Simulation summary

Crystal; Space group; Case; Theory; Remark; Result
CuAl5Se8; C2; at 600 K; r2SCAN; -; "lattice contribution to the thermal conductivity parallel to a 2.8 W/m·K; b-axis lattice thermal conductivity 3.1 W/m·K; κL along c 2.8 W/m·K"
K3ScSi2O7; P6_3/mmc; 300 K; r2SCAN; -; "κ_lat 2.4 W/m·K; isotopically pure lattice thermal conductivity 2.4 W/m·K; lattice thermal conductivity of a polycrystal with 100 nm grains 2.2 W/m·K; lattice thermal diffusivity (D_lat) 1.1 mm²/s; constant-volume volumetric heat capacity ρc_v 2.12 MJ/(m³ K); Cv-weighted anharmonic phonon linewidth as % of frequency 4.1"
Ni7PdSi8; P-1; at 600 K; r2SCAN; "metallic, and in good metals electrons carry most of the heat; the lattice part leaves out scattering by electrons, so may be too high"; "κ_lat 3.3 W/m·K; isotopically pure lattice thermal conductivity 3.3 W/m·K; lattice thermal conductivity of a polycrystal with 100 nm grains 2.6 W/m·K; lattice thermal diffusivity (D_lat) 1.0 mm²/s; constant-volume volumetric heat capacity ρc_v 3.26 MJ/(m³ K); Cv-weighted anharmonic phonon linewidth as % of frequency 2.6"
Sr2Bi2Se5; P-3m1; at 300 K; r2SCAN+rVV10; -; "lattice contribution to the thermal conductivity parallel to a 2.6 W/m·K; b-axis lattice thermal conductivity 2.6 W/m·K; κL along c 0.75 W/m·K"
Zr2Ni2AlBi; I-42d; 600 K; r2SCAN; -; "lattice contribution to the thermal conductivity parallel to a 4.5 W/m·K; b-axis lattice thermal conductivity 4.5 W/m·K; κL along c 3.8 W/m·K"
Er6CoBr10; P-1; 300 K; r2SCAN+rVV10; -; "lattice contribution to the thermal conductivity parallel to a 1.1 W/m·K; b-axis lattice thermal conductivity 0.88 W/m·K; κL along c 0.83 W/m·K"
monoclinic Gd2W3O12; -; 600 K; r2SCAN; -; "lattice contribution to the thermal conductivity parallel to a 1.3 W/m·K; b-axis lattice thermal conductivity 1.3 W/m·K; κL along c 1.2 W/m·K"
RhAsP; P2_1/c; 600 K; r2SCAN; -; "lattice contribution to the thermal conductivity parallel to a 16 W/m·K; b-axis lattice thermal conductivity 18 W/m·K; κL along c 17 W/m·K"
SrMnIrO6; P312; at 300 K; r2SCAN+U; -; "lattice contribution to the thermal conductivity parallel to a 8.6 W/m·K; b-axis lattice thermal conductivity 8.6 W/m·K; κL along c 4.1 W/m·K"
Ag3VSeS3; R3m; at 300 K; r2SCAN+rVV10; -; "lattice contribution to the thermal conductivity parallel to a 1.2 W/m·K; b-axis lattice thermal conductivity 1.2 W/m·K; κL along c 1.2 W/m·K"
SrAl2Si2O8; C2/c; at 600 K; r2SCAN; -; "κ_lat 1.4 W/m·K; isotopically pure lattice thermal conductivity 1.4 W/m·K; lattice thermal conductivity of a polycrystal with 100 nm grains 1.4 W/m·K; lattice thermal diffusivity (D_lat) 0.53 mm²/s; constant-volume volumetric heat capacity ρc_v 2.64 MJ/(m³ K); Cv-weighted anharmonic phonon linewidth as % of frequency 7.3"
2H-AuAlO2; P6_3/mmc; 600 K; r2SCAN; -; "lattice contribution to the thermal conductivity parallel to a 17 W/m·K; b-axis lattice thermal conductivity 17 W/m·K; κL along c 14 W/m·K"
orthorhombic Ca2Si; -; 300 K; r2SCAN; -; "κ_lat 2.4 W/m·K; isotopically pure lattice thermal conductivity 2.5 W/m·K; lattice thermal conductivity of a polycrystal with 100 nm grains 2.0 W/m·K; lattice thermal diffusivity (D_lat) 1.7 mm²/s; constant-volume volumetric heat capacity ρc_v 1.41 MJ/(m³ K); Cv-weighted anharmonic phonon linewidth as % of frequency 2.2"
CdGaSbTe; R3m; at 600 K; r2SCAN+rVV10; -; "κ_lat 2.8 W/m·K; isotopically pure lattice thermal conductivity 2.9 W/m·K; lattice thermal conductivity of a polycrystal with 100 nm grains 2.0 W/m·K; lattice thermal diffusivity (D_lat) 2.2 mm²/s; constant-volume volumetric heat capacity ρc_v 1.31 MJ/(m³ K); Cv-weighted anharmonic phonon linewidth as % of frequency 3.2"
BaPd2S4; P2_1/m; 300 K; r2SCAN; -; "κ_lat 2.8 W/m·K; isotopically pure lattice thermal conductivity 2.8 W/m·K; lattice thermal conductivity of a polycrystal with 100 nm grains 2.0 W/m·K; lattice thermal diffusivity (D_lat) 1.7 mm²/s; constant-volume volumetric heat capacity ρc_v 1.67 MJ/(m³ K); Cv-weighted anharmonic phonon linewidth as % of frequency 1.5"
Ba2NiTe4O10Cl2; P-1; at 300 K; r2SCAN+U; -; "lattice contribution to the thermal conductivity parallel to a 1.8 W/m·K; b-axis lattice thermal conductivity 1.4 W/m·K; κL along c 2.1 W/m·K"